{"formula": "Cs2PaBr6", "sg": "Fm-3m", "xc": "r²SCAN+rVV10", "volume [Å³/atom]": 37.4}
{"formula": "BaLaO2", "sg": "#227", "xc": "r2SCAN meta-GGA", "net magnetic moment [μB/atom]": 0.00}
{"formula": "BaMn3Se4", "sg": "Ama2", "xc": "r2SCAN meta-GGA", "density [g/cm³]": 4.61, "energy above competing phases [meV/atom]": 29, "cohesive energy [eV/atom]": 4.01}
{"formula": "S2Se6TaW3", "sg": "#25", "xc": "optB88-vdW", "density of states within about 0.4 eV of the Fermi level [states/eV per atom]": 0.323}
{"formula": "Ba3Pt2Zn2", "sg": "#71", "xc": "r2SCAN meta-GGA", "interband ε2 (3 eV)": 7.7, "interband ε2 (5 eV)": 3.1}
{"formula": "Ba3Ga2O8Zr", "sg": "#164", "case": "(10-10) slab, outermost layer BaGaO2, subsurface 2 O", "xc": "r2SCAN meta-GGA", "outer atoms move out from slab middle (O) [Å]": 0.07, "outer atoms move out from slab middle (Ba) [Å]": 0.20, "outer atoms move out from slab middle (Ga) [Å]": -0.95}
{"formula": "Ba2NiCuIn6", "sg": "R-3m", "xc": "r2SCAN meta-GGA", "mean Bader basin volume (Ba) [Å³]": 30.2, "mean Bader basin volume (Ni) [Å³]": 16.4, "mean Bader basin volume (Cu) [Å³]": 19.4, "mean Bader basin volume (In) [Å³]": 28.7}
{"formula": "CaPtAl2", "sg": "R3m", "case": "(11-20) surface, 8.6 Å film", "xc": "HSE06 hybrid DFT", "calculated band gap [eV]": 0.00}
{"formula": "orthorhombic BaGeO3", "case": "conduction electrons", "xc": "r²SCAN with spin–orbit coupling", "Seebeck coefficient at 900 K (doping 1e+18 per cm³) [μV/K]": -529, "Seebeck coefficient at 900 K (doping 1e+19 per cm³) [μV/K]": -333, "Seebeck coefficient at 900 K (doping 1e+20 per cm³) [μV/K]": -153}
{"formula": "amorphous Al2SiO5", "case": "Ge_Al center, avg. over sites, EF = 0 at the VBM, references Ge (elemental) and Al (fcc, A1)", "xc": "r2SCAN meta-GGA", "remark": "the same calculation in HSE06 failed its lab check; a learned potential made the glass", "formation energy (charge +1) [eV]": 2.85, "formation energy (charge 0) [eV]": 5.60, "formation energy (charge -1) [eV]": 7.99}
{"formula": "GaGe2NaO6 clinopyroxene", "xc": "r2SCAN meta-GGA", "density [g/cm³]": 4.87, "energy above competing phases [meV/atom]": -6, "cohesive energy [eV/atom]": 4.82}
{"formula": "Bi3AsSe3", "sg": "P21/m", "case": "(010) surface, 4.2 Å film", "xc": "HSE06 hybrid DFT", "calculated smallest direct gap [eV]": 1.330}
{"formula": "AgB2O16S4", "sg": "#2", "xc": "r²SCAN and HSE06", "strongest infrared line [cm-1]": 964, "strongest infrared line's intensity [km/mol]": 5744, "total infrared intensity [km/mol]": 20903, "highest polar longitudinal frequency [cm-1]": 1413}
{"formula": "Bi2AsSeCl", "sg": "I-4m2", "xc": "PET-OMat-S (machine-learned potential)", "remark": "without LO-TO splitting", "highest zone-center phonon frequency [cm-1]": 206}
{"formula": "C3NbZr2", "sg": "#62", "xc": "r2SCAN meta-GGA", "elastic constant (C11) [GPa]": 506, "elastic constant (C12) [GPa]": 116, "elastic constant (C13) [GPa]": 147, "elastic constant (C22) [GPa]": 537, "elastic constant (C23) [GPa]": 115, "elastic constant (C33) [GPa]": 510}
{"formula": "Ni2RuSi4W2", "sg": "#156", "xc": "r²SCAN+rVV10", "volume [Å³/atom]": 14.6}
{"formula": "Br6ReTl2", "sg": "#12", "xc": "HSE06 hybrid DFT", "remark": "not the ground state", "calculated band gap [eV]": 2.05}
{"formula": "CuMgRuZn", "sg": "#47", "case": "under biaxial strain of +3.6% in the (001) plane, other dimensions fixed", "xc": "DFT-LDA", "density of states within about 0.2 eV of the Fermi level [states/eV per atom]": 0.480, "mean Fermi velocity [10⁵ m/s]": 3.949, "energy relative to the unstrained cell [meV/atom]": 34.84, "mean in-plane stress, positive in tension [GPa]": 10.78}
{"formula": "chalcopyrite In0.5Ga0.5P", "xc": "r2SCAN meta-GGA", "static dielectric constant": 12.2}
{"formula": "Cr3Na4Se8V", "sg": "#166", "xc": "r2SCAN meta-GGA", "mean Bader charge (Na) [e]": 0.85, "mean Bader charge (Cr) [e]": 1.29, "mean Bader charge (V) [e]": 1.43, "mean Bader charge (Se) [e]": -1.09}
{"formula": "S2Se4Zr3", "sg": "#164", "case": "biaxial ε∥ = +2%, (0001) plane", "xc": "PET-MAD-S 1.6+D3(BJ) (machine-learned potential)", "lowest optical phonon at the zone centre (negative if imaginary) [cm⁻¹]": 21.19}
{"formula": "Y2NiZnSi2", "sg": "Pmm2", "xc": "r2SCAN meta-GGA", "plasma frequency [eV]": 3.84, "rms Fermi velocity [×10⁵ m/s]": 4.59, "resistivity times mean free path [×10⁻¹⁶ Ω m²]": 16.1, "lowest plasma frequency [eV]": 3.38, "highest plasma frequency [eV]": 4.38, "resistivity times mean free path along best axis [×10⁻¹⁶ Ω m²]": 13.0}
{"formula": "Co2Ge2U", "sg": "#139", "case": "under biaxial strain of +2.4% in the (001) plane, other dimensions fixed", "xc": "DFT-LDA", "remark": "doubtful: the run may have ended in a false, metastable or unconverged electronic or spin state", "net magnetic moment [μB/atom]": 0.23}
{"formula": "AsCa2O12W2Y", "sg": "#88", "xc": "r2SCAN meta-GGA", "distance to the next valence band [eV]": 0.00}